DFT results

1. monoclinic ZrO2, N–H complex (N(O)–H(i)): HSE06 (remark: N_O–H_i(+6) may not be converged; N_O–H_i(+5) may not be converged) transition level ε(5+/6+) measured from the VBM 0.77 eV, transition level ε(5+/6+) measured down from the CBM 4.43 eV
2. baddeleyite-type HfO2, S–Sc complex (S(O)–Sc(Hf)): HSE06 (remark: the host may rearrange around S_O–Sc_Hf(+7); S_O–Sc_Hf(+7) may not be converged; S_O–Sc_Hf(+5) may not be converged; a level of S_O–Sc_Hf may be missing) transition level ε(5+/7+) measured from the VBM 0.58 eV, transition level ε(5+/7+) measured down from the CBM 5.11 eV
3. SbPO4 in P21/m, O vacancy, site 4f at 0.18 0.57 0.23: r2SCAN+rVV10 with HSE06 band edges (remark: further charges may be stable) transition level ε(0/2+) measured from the VBM 2.27 eV, transition level ε(0/2+) measured down from the CBM 3.19 eV
4. AgCu2PS4 in Pmn21, V on Cu's site: HSE06 transition level ε(0/+) measured from the VBM 1.80 eV, transition level ε(0/+) measured down from the CBM 0.62 eV, transition level ε(3-/0) measured from the VBM 2.13 eV, transition level ε(3-/0) measured down from the CBM 0.29 eV
5. non-crystalline O-Sr-Ti (20 at.% Sr and 20 at.% Ti, balance O), As substituting for Ti (As(Ti)), mean over sites: r²SCAN (remark: the same calculation in HSE06 failed its lab check; a learned potential made the glass) transition level ε(0/+) measured from the VBM 2.91 eV, transition level ε(-/0) measured from the VBM 1.46 eV, transition level ε(-/+) measured from the VBM 2.19 eV
6. CdAlSbTe in R3m, rhombohedral, Mg substituting for Al (Mg(Al)): HSE06 transition level ε(-/0) measured from the VBM 0.05 eV, transition level ε(-/0) measured down from the CBM 1.73 eV
7. amorphous Al2SiO5, interstitial N, mean over sites: HSE06 (remark: this method failed its lab check; a learned potential made the glass; HSE06 spreads holes too much in silica) transition level ε(2-/0) measured from the VBM 3.17 eV, transition level ε(2-/0) measured down from the CBM 2.56 eV
8. Cu2Al2TeSe3 in C2, monoclinic, Cu vacancy (V(Cu)): DD-RSH-CAM transition level ε(-/0) measured from the VBM 0.08 eV, transition level ε(-/0) measured down from the CBM 2.62 eV
9. non-crystalline O-Hf-Si (16.7 at.% Hf and 16.7 at.% Si, balance O), vanadium substituting for Hf, mean over sites: r²SCAN (remark: the same calculation in HSE06 failed its lab check; a learned potential made the glass) transition level ε(0/+) measured from the VBM 1.49 eV, transition level ε(-/0) measured from the VBM 2.67 eV, transition level ε(2-/-) measured from the VBM 4.23 eV
10. sapphire (Al2O3), Ca–N complex (Ca(Al)–N(O)): PBE0 (remark: Ca_Al–N_O(+5) may not be converged; Ca_Al–N_O(+4) can rearrange into a lower defect; Ca_Al–N_O(+4) may not be converged; the host may rearrange around Ca_Al–N_O(+4)) transition level ε(4+/5+) measured from the VBM 0.46 eV
11. W3Se4S2 in P-6m2, S vacancy: r2SCAN+rVV10 with HSE06 band edges (remark: further charges may be stable; The perfect crystal gains by a distortion that a defect or a carrier set off in another calculation, so it is probably unstable at 0 K, and these numbers are for the undistorted form) transition level ε(-/0) measured from the VBM 0.90 eV, transition level ε(-/0) measured down from the CBM 0.18 eV
12. roterbärite (BiCuPdSe3), H in an interstitial position (H(i)): r2SCAN with HSE06 band edges (remark: further charges may be stable) transition level ε(-/+) measured from the VBM 0.93 eV, transition level ε(-/+) measured down from the CBM 0.07 eV
13. HfZrO4 in Pc, monoclinic, La–Sr complex (La(Zr)–Sr(Hf)), an ordered alloy: r²SCAN (remark: the host may rearrange around La_Zr–Sr_Hf(+1)) transition level ε(0/+) measured from the VBM 0.01 eV
14. MgAl2Se4 in R-3m, Al on Se's site, site 6c at 0 0 0.12: r2SCAN+rVV10 with HSE06 band edges (remark: further charges may be stable) transition level ε(-/+) measured from the VBM 1.11 eV, transition level ε(-/+) measured down from the CBM 0.97 eV
15. wurtzite AlN, Be–Li complex (Be(Al)–Li(Al)): HSE06 transition level ε(3-/2-) measured from the VBM 2.81 eV, transition level ε(3-/2-) measured down from the CBM 2.79 eV
16. Be(H2PO2)2 in P41212, tetragonal, O vacancy (V(O)), site 8b at 0.06 0.71 0.97: r2SCAN+rVV10 with HSE06 band edges (remark: further charges may be stable) transition level ε(0/2+) measured from the VBM 2.55 eV, transition level ε(0/2+) measured down from the CBM 4.97 eV
17. cubic Hf3N4 in I-43d, Sc on Hf's site: r2SCAN with HSE06 band edges transition level ε(-/0) measured from the VBM 0.01 eV, transition level ε(-/0) measured down from the CBM 1.94 eV
18. Ti3GeO8 in C222, orthorhombic, H in an interstitial position (H(i)): DD-RSH-CAM (remark: further charges may be stable) transition level ε(0/+) measured from the VBM 4.00 eV
19. LiAlSi2O6 in C2/c, Li on Al's site: r2SCAN with HSE06 band edges (remark: further charges may be stable) transition level ε(2-/-) measured from the VBM 2.74 eV, transition level ε(2-/-) measured down from the CBM 4.80 eV
20. MgIn2SnAs4 in I-42m, tetragonal, antisite In on the Mg sublattice (In(Mg)): r2SCAN+rVV10 with HSE06 band edges transition level ε(0/+) measured from the VBM 0.91 eV, transition level ε(0/+) measured down from the CBM 0.01 eV
21. amorphous SiO2, Ge on Si's site, mean over sites: HSE06 (remark: this method failed its lab check; a learned potential made the glass; HSE06 spreads holes too much in silica) transition level ε(-/0) measured from the VBM 6.76 eV, transition level ε(-/0) measured down from the CBM 0.73 eV, transition level ε(2-/-) measured from the VBM 6.44 eV, transition level ε(2-/-) measured down from the CBM 1.05 eV, transition level ε(2-/0) measured from the VBM 6.60 eV, transition level ε(2-/0) measured down from the CBM 0.89 eV
22. ottemannite Sn2S3 in Pnma, Cl on S's site, site 4c at 0.28 0.25 0.71: r2SCAN+rVV10 with HSE06 band edges (remark: further charges may be stable) transition level ε(-/+) measured from the VBM 0.96 eV, transition level ε(-/+) measured down from the CBM 0.28 eV
23. cubic Y2O3 in Ia-3, cubic, Al–Ge complex (Al(Y)–Ge(Y)): HSE06 (remark: some electrons of Al_Y–Ge_Y(-3) may be the host's own) transition level ε(3-/-) measured from the VBM 5.28 eV, transition level ε(3-/-) measured down from the CBM 0.37 eV
24. CaMgB14 in Imma, orthorhombic, B vacancy (V(B)), site 8h at 0 0.14 0.38: DD-RSH-CAM transition level ε(-/0) measured from the VBM 1.38 eV, transition level ε(-/0) measured down from the CBM 0.43 eV, transition level ε(2-/-) measured from the VBM 1.64 eV, transition level ε(2-/-) measured down from the CBM 0.18 eV